r²SCAN+U run on hexagonal titanium monoxide (TiO) in P-62m, No. 189 finished: constant-volume heat capacity (Cv, 50 K) = 1.8 J/(mol K), constant-volume heat capacity (Cv, 100 K) = 10.4 J/(mol K), constant-volume heat capacity (Cv, 200 K) = 27.8 J/(mol K), constant-volume heat capacity (Cv, 298 K) = 37.2 J/(mol K), constant-volume heat capacity (Cv, 600 K) = 46.2 J/(mol K), constant-volume heat capacity (Cv, 1000 K) = 48.4 J/(mol K); vs experimental value: TiO (phase not stated): heat capacity = 39.96 J/(mol K) (298 K)
DFT (r2SCAN) run on tetragonal CoNi15Zn4 in P4/mmm, No. 123 finished: hull distance = 16 meV atom⁻¹, cohesive energy = 4.11 eV/atom, electronic DOS g(EF) = 0.65 per eV per atom, bare electronic specific heat coefficient γ = 30.4 mJ/(mol K²), D_calc = 9.12 g cm⁻³
DFT (r2SCAN) run on orthorhombic MgAuO2 in Cmmm, No. 65 finished: entropy of lattice vibrations at 50 K = 6.8 J/(mol K), entropy of lattice vibrations at 100 K = 22.8 J/(mol K), entropy of lattice vibrations at 200 K = 56.8 J/(mol K), entropy of lattice vibrations at 298 K = 85.6 J/(mol K), entropy of lattice vibrations at 600 K = 146.8 J/(mol K), entropy of lattice vibrations at 1000 K = 195.6 J/(mol K)
DFT (r2SCAN) run on rhombohedral NbMo6 in R-3m, No. 166 finished: hull distance = 1 meV atom⁻¹, cohesive energy = 5.80 eV/atom, electronic DOS g(EF) = 0.51 per eV per atom, bare electronic specific heat coefficient γ = 8.33 mJ/(mol K²), D_calc = 9.96 g cm⁻³
DFT (r2SCAN) run on PtCu2Zn5 in I4/mmm finished: hull distance = 20 meV atom⁻¹, cohesive energy = 2.86 eV/atom, electronic DOS g(EF) = 0.25 per eV per atom, bare electronic specific heat coefficient γ = 4.72 mJ/(mol K²), D_calc = 10.2 g cm⁻³, spin-orbit-corrected formation energy per atom = -0.247 eV/atom
PBEsol+DMFT run on orthorhombic VFeCoAu in Pmmm, No. 47 finished: Sommerfeld parameter γ = 22.772 mJ/(mol K²)
PBEsol+DMFT run on orthorhombic Hf2CoSn3 in Cmmm, No. 65 finished: Sommerfeld parameter γ = 16.572 mJ/(mol K²)
DFT (r2SCAN) run on orthorhombic AgPaS3 in Pmc21, No. 26 finished: hull distance = 103 meV atom⁻¹, cohesive energy = 4.81 eV/atom, electronic DOS g(EF) = 0.04 per eV per atom, bare electronic specific heat coefficient γ = 0.40 mJ/(mol K²), D_calc = 6.59 g cm⁻³, spin-orbit-corrected formation energy per atom = -1.197 eV/atom
r²SCAN+rVV10 run on Ag2HgGeTe2Se2 in Fmm2 finished: hull distance = 43 meV atom⁻¹, cohesive energy = 2.83 eV/atom, electronic DOS g(EF) = 0.013 per eV per atom, bare electronic specific heat coefficient γ = 0.24 mJ/(mol K²), D_calc = 6.49 g cm⁻³, spin-orbit-corrected formation energy per atom = -0.141 eV/atom
PBEsol+DMFT run on monoclinic V5Ni in P2/m, No. 10, under biaxial strain of +0.5% in the (001) plane finished: Sommerfeld parameter γ = 24.762 mJ/(mol K²)
DFT (r2SCAN) run on orthorhombic SrPt2Al5 in Immm, No. 71 finished: hull distance = 15 meV atom⁻¹, cohesive energy = 4.77 eV/atom, electronic DOS g(EF) = 0.28 per eV per atom, bare electronic specific heat coefficient γ = 5.36 mJ/(mol K²), D_calc = 6.69 g cm⁻³, spin-orbit-corrected formation energy per atom = -0.870 eV/atom
DFT (r2SCAN) run on trigonal Ba3LaRh2O9 in P-3m1, No. 164 finished: hull distance = 8 meV atom⁻¹, cohesive energy = 5.36 eV/atom, electronic DOS g(EF) = 0.33 per eV per atom, bare electronic specific heat coefficient γ = 11.7 mJ/(mol K²), D_calc = 6.80 g cm⁻³
PBEsol+DMFT run on orthorhombic NbW3C4 in Fmm2, No. 42 finished: Sommerfeld parameter γ = 6.168 mJ/(mol K²)
DFT (r2SCAN) run on orthorhombic Zr2Al in Cmcm, No. 63 finished: hull distance = 63 meV atom⁻¹, cohesive energy = 5.33 eV/atom, electronic DOS g(EF) = 0.82 per eV per atom, bare electronic specific heat coefficient γ = 5.79 mJ/(mol K²), D_calc = 5.61 g cm⁻³; vs experimental value: Zr2Al (phase not stated): density = 5.654 g/cm³ (X-ray density)
DFT (r2SCAN) run on cubic V6PdSi in Pm-3, No. 200 finished: min. optical phonon freq. at Γ (imag. as negative) = 97.54 cm⁻¹, average linear thermal expansion coefficient at room temperature = 7.621 10⁻⁶/K, thermodynamic Grüneisen parameter γth at room temperature = 1.620, CP(T = 300 K) = 191.68 J/(mol K), entropy S at T = 298.15 K = 220.16 J/(mol K)
PBEsol+DMFT run on Co2ZnSn in Fm-3m, +1.6% biaxial strain in the (110) plane finished: Sommerfeld parameter γ = 14.680 mJ/(mol K²)
PBEsol+DMFT run on monoclinic Fe2PdPtTe8 in C2/m, No. 12 finished: Sommerfeld parameter γ = 41.26 mJ/(mol K²)
r²SCAN+rVV10 run on bismuth lead oxide glass (Bi0.68Pb0.32O1.34) (remark: a learned potential made the glass; the cells have voids) finished: lattice vibrational entropy at room temperature = 3.84 k_B per atom, zero-point vibrational energy (ZPVE) = 45.5 meV atom⁻¹
DFT (r2SCAN) run on orthorhombic ZrNbCo in Fmmm, No. 69 finished: hull distance = 106 meV atom⁻¹, cohesive energy = 5.72 eV/atom, electronic DOS g(EF) = 0.93 per eV per atom, bare electronic specific heat coefficient γ = 6.60 mJ/(mol K²), D_calc = 8.10 g cm⁻³
PBEsol+DMFT run on orthorhombic VFe3 in Fmmm, No. 69 finished: Sommerfeld parameter γ = 47.24 mJ/(mol K²)
PBEsol+DMFT run on hexagonal Sc3NiGa3Ge2 in P-62m, No. 189 finished: Sommerfeld parameter γ = 10.377 mJ/(mol K²)
PBEsol+DMFT run on monoclinic Co2Al3Ni3 in Pm, No. 6 finished: Sommerfeld parameter γ = 34.248 mJ/(mol K²)
r²SCAN+rVV10, harmonic run on monoclinic AgSn2Sb3 in Cc, No. 9 finished: r2SCAN first phonon gap ω_top/ω_bottom (no gap = 1) = 1, zero-point energy (ZPE) calculated with r2SCAN = 21.2 meV atom⁻¹, vibrational contribution to the entropy at 298 K using the r²SCAN functional = 268.8 J/(mol K)
PBEsol+DMFT run on W3VSi2C6 in P3m1, at 10 GPa finished: Sommerfeld parameter γ = 19.14 mJ/(mol K²)